Computed values

Crystal & Space group & Case & Method & Remark & Result \\
\hline
Al$_{2}$BaTe$_{4}$ & P4/nbm & point defect Va$_{\mathrm{Al}}$, site 2d at 0.75 0.25 0.5 & r2SCAN+rVV10 with HSE06 band edges & - & zero phonon line (electron capture at charge 0) 1.14 eV; relaxation energy (electron capture at charge 0) 1.27 eV \\
RbHSO$_{4}$ & Pc & point defect Sr$_{\mathrm{Rb}}$, site 2a at 0.25 0.42 0.33 & r2SCAN with HSE06 band edges & further charges may be stable & zero phonon line (hole capture at charge 0) 4.24 eV; relaxation energy (hole capture at charge 0) 3.79 eV; mean phonon energy (hole capture at charge 0) 60 meV; lower bound on the Huang Rhys factor (hole capture at charge 0) 63.1; classical barrier to nonradiative capture (hole capture at charge 0) 0.01 eV \\
In$_{2}$CuAgS$_{4}$ & I-42m & point defect N$_{\mathrm{S}}$ & r2SCAN with HSE06 band edges & further charges may be stable & zero phonon line (electron capture at charge 0) 0.57 eV; relaxation energy (electron capture at charge 0) 0.16 eV; mean phonon energy (electron capture at charge 0) 31 meV; lower bound on the Huang Rhys factor (electron capture at charge 0) 5.2; classical barrier to nonradiative capture (electron capture at charge 0) 0.25 eV; emission peak if radiative (electron capture at charge 0) 0.41 eV \\
NbLi$_{7}$O$_{6}$ & R3 & point defect Va$_{\mathrm{Li}}$, site 9b at 0.02 0.73 0.56 & r2SCAN with HSE06 band edges & further charges may be stable; The perfect crystal gains by a distortion that a defect or a carrier set off in another calculation, so it is probably unstable at 0 K, and these numbers are for the undistorted form & zero phonon line (electron capture at charge 0) 3.97 eV; relaxation energy (electron capture at charge 0) 1.35 eV; mean phonon energy (electron capture at charge 0) 65 meV; lower bound on the Huang Rhys factor (electron capture at charge 0) 20.9; classical barrier to nonradiative capture (electron capture at charge 0) 1.27 eV; emission peak if radiative (electron capture at charge 0) 2.62 eV \\
bismuthinite (Bi$_{2}$S$_{3}$) & Pnma & point defect S$_{\mathrm{Bi}}$, site 4c at 0.01 0.25 0.17 & r2SCAN+rVV10 with HSE06 band edges & - & zero phonon line (hole capture at charge 0) 1.17 eV; relaxation energy (hole capture at charge 0) 0.78 eV; mean phonon energy (hole capture at charge 0) 11 meV; lower bound on the Huang Rhys factor (hole capture at charge 0) 70.3; classical barrier to nonradiative capture (hole capture at charge 0) 0.05 eV \\
moganite (SiO$_{2}$) & - & point defect B$_{\mathrm{Si}}$, site 8f at 0.17 0.25 0.15 & r2SCAN with HSE06 band edges & further charges may be stable & zero phonon line (electron capture at charge 0) 4.85 eV; relaxation energy (electron capture at charge 0) 1.54 eV; mean phonon energy (electron capture at charge 0) 102 meV; lower bound on the Huang Rhys factor (electron capture at charge 0) 15.1; classical barrier to nonradiative capture (electron capture at charge 0) 1.79 eV; emission peak if radiative (electron capture at charge 0) 3.32 eV \\
Bi$_{12}$SiO$_{20}$ & I23 & point defect Eu$_{\mathrm{Bi}}$ & r2SCAN with HSE06 band edges & - & zero phonon line (hole capture at charge -1) 2.37 eV; emission peak if radiative (hole capture at charge -1) 1.78 eV \\
barium tetragermanate-type BaSi$_{4}$O$_{9}$ & P321 & point defect O$_{\mathrm{i}}$ & r2SCAN with HSE06 band edges & - & zero phonon line (hole capture at charge -1) 3.32 eV; relaxation energy (hole capture at charge -1) 2.52 eV; mean phonon energy (hole capture at charge -1) 37 meV; lower bound on the Huang Rhys factor (hole capture at charge -1) 67.8; classical barrier to nonradiative capture (hole capture at charge -1) 0.06 eV \\
monoclinic InSe & - & point defect N$_{\mathrm{Se}}$ & r2SCAN+rVV10 with HSE06 band edges & - & zero phonon line (electron capture at charge 0) 1.26 eV; relaxation energy (electron capture at charge 0) 0.44 eV; mean phonon energy (electron capture at charge 0) 20 meV; lower bound on the Huang Rhys factor (electron capture at charge 0) 21.6; classical barrier to nonradiative capture (electron capture at charge 0) 0.38 eV; emission peak if radiative (electron capture at charge 0) 0.82 eV \\
AlCdAsSe & R3m & point defect Va$_{\mathrm{Se}}$ & r2SCAN+rVV10 with HSE06 band edges & - & zero phonon line (electron capture at charge +2) 1.31 eV; relaxation energy (electron capture at charge +2) 0.92 eV; mean phonon energy (electron capture at charge +2) 10 meV; lower bound on the Huang Rhys factor (electron capture at charge +2) 89.0; classical barrier to nonradiative capture (electron capture at charge +2) 0.04 eV \\
orthorhombic YLaO$_{3}$ & Pnma & point defect Va$_{\mathrm{O}}$, site 8d at 0.19 0.57 0.69 & DD-RSH-CAM & further charges may be stable & zero phonon line (hole capture at charge +1) 4.10 eV; mean phonon energy (hole capture at charge +1) 48 meV; emission peak if radiative (hole capture at charge +1) 3.04 eV \\
diamond (C) & - & point defect Al$_{\mathrm{C}}$ & DD-RSH-CAM & - & zero phonon line (electron capture at charge 0) 4.40 eV; mean phonon energy (electron capture at charge 0) 146 meV \\
Sc$_{2}$TeO$_{6}$ & P4$_{2}$/mnm & point defect N$_{\mathrm{O}}$, site 8j at 0.31 0.31 0.35 & r2SCAN with HSE06 band edges & - & zero phonon line (electron capture at charge 0) 2.18 eV; relaxation energy (electron capture at charge 0) 1.03 eV; mean phonon energy (electron capture at charge 0) 63 meV; lower bound on the Huang Rhys factor (electron capture at charge 0) 16.4; classical barrier to nonradiative capture (electron capture at charge 0) 0.33 eV; emission peak if radiative (electron capture at charge 0) 1.16 eV \\
chalcopyrite InAgTe$_{2}$ & - & point defect Ni$_{\mathrm{In}}$ & r2SCAN+rVV10 with HSE06 band edges & - & zero phonon line (electron capture at charge 0) 0.61 eV; relaxation energy (electron capture at charge 0) 0.14 eV; mean phonon energy (electron capture at charge 0) 13 meV; lower bound on the Huang Rhys factor (electron capture at charge 0) 11.0; classical barrier to nonradiative capture (electron capture at charge 0) 0.37 eV; emission peak if radiative (electron capture at charge 0) 0.46 eV \\
HP2-SiS2 & P21/c & interstitial Si & r2SCAN with HSE06 band edges & - & zero phonon line (hole capture at charge -1) 2.94 eV; relaxation energy (hole capture at charge -1) 0.82 eV; mean phonon energy (hole capture at charge -1) 32 meV; classical barrier to nonradiative capture (hole capture at charge -1) 1.36 eV; emission peak if radiative (hole capture at charge -1) 2.12 eV; emission width at 300 K (hole capture at charge -1) 0.51 eV \\
Hf3ZrS8 & R-3m & Nb on Hf's site & r2SCAN+rVV10 with HSE06 band edges & - & zero phonon line (hole capture at charge 0) 1.07 eV; relaxation energy (hole capture at charge 0) 0.32 eV; mean phonon energy (hole capture at charge 0) 33 meV; lower bound on the Huang Rhys factor (hole capture at charge 0) 9.8; classical barrier to nonradiative capture (hole capture at charge 0) 0.44 eV; emission peak if radiative (hole capture at charge 0) 0.75 eV \\
Sr6Al7O16F & I-42d & N on O's site, site 16e at 0.04 0.2 0.73 & r2SCAN with HSE06 band edges & - & zero phonon line (hole capture at charge -1) 2.75 eV; relaxation energy (hole capture at charge -1) 1.20 eV; mean phonon energy (hole capture at charge -1) 66 meV; lower bound on the Huang Rhys factor (hole capture at charge -1) 18.1; classical barrier to nonradiative capture (hole capture at charge -1) 0.50 eV; emission peak if radiative (hole capture at charge -1) 1.55 eV \\
scandium gallium oxide Sc$_{3}$GaO$_{6}$ & R-3 & scandium-site samarium & r2SCAN with HSE06 band edges & - & zero phonon line (electron capture at charge +1) 5.65 eV; relaxation energy (electron capture at charge +1) 1.06 eV; mean phonon energy (electron capture at charge +1) 65 meV; lower bound on the Huang Rhys factor (electron capture at charge +1) 16.2; classical barrier to nonradiative capture (electron capture at charge +1) 4.96 eV; emission peak if radiative (electron capture at charge +1) 4.59 eV \\
SrCa3Ge2 & Pmc21 & Ca vacancy, site 2b at 0.5 0.18 0.67 & r2SCAN with HSE06 band edges & further charges may be stable & zero phonon line (electron capture at charge +2) 0.66 eV; relaxation energy (electron capture at charge +2) 0.44 eV; mean phonon energy (electron capture at charge +2) 9 meV; lower bound on the Huang Rhys factor (electron capture at charge +2) 51.1; classical barrier to nonradiative capture (electron capture at charge +2) 0.03 eV \\
Zr$_{3}$SiO$_{8}$ & I-42m & point defect Si$_{\mathrm{i}}$ & r2SCAN with HSE06 band edges & further charges may be stable & zero phonon line (hole capture at charge 0) 4.21 eV; relaxation energy (hole capture at charge 0) 1.74 eV; emission peak if radiative (hole capture at charge 0) 2.47 eV; emission width at 300 K (hole capture at charge 0) 0.81 eV \\
AlIn$_{3}$O$_{6}$ & R-3 & point defect Mg$_{\mathrm{In}}$ & r2SCAN with HSE06 band edges & - & zero phonon line (electron capture at charge 0) 2.24 eV; relaxation energy (electron capture at charge 0) 1.11 eV; mean phonon energy (electron capture at charge 0) 53 meV; lower bound on the Huang Rhys factor (electron capture at charge 0) 20.8; classical barrier to nonradiative capture (electron capture at charge 0) 0.29 eV; emission peak if radiative (electron capture at charge 0) 1.13 eV \\
CdMg$_{5}$O$_{6}$ & C2/m & point defect N$_{\mathrm{O}}$, site 4i at 0.24 0 0.77 & r2SCAN with HSE06 band edges & - & zero phonon line (electron capture at charge 0) 2.63 eV; mean phonon energy (electron capture at charge 0) 68 meV; emission peak if radiative (electron capture at charge 0) 1.61 eV \\
ZnInGaO4 & R3m & Na on Zn's site & r2SCAN with HSE06 band edges & further charges may be stable & zero phonon line (electron capture at charge 0) 2.14 eV; mean phonon energy (electron capture at charge 0) 55 meV; emission peak if radiative (electron capture at charge 0) 1.52 eV \\
Pr$_{4}$Na$_{5}$Si$_{4}$O$_{16}$F & I-4 & point defect S$_{\mathrm{F}}$ & r2SCAN with HSE06 band edges & further charges may be stable & zero phonon line (electron capture at charge 0) 4.05 eV; relaxation energy (electron capture at charge 0) 1.42 eV; mean phonon energy (electron capture at charge 0) 50 meV; lower bound on the Huang Rhys factor (electron capture at charge 0) 28.6; classical barrier to nonradiative capture (electron capture at charge 0) 1.22 eV; emission peak if radiative (electron capture at charge 0) 2.63 eV \\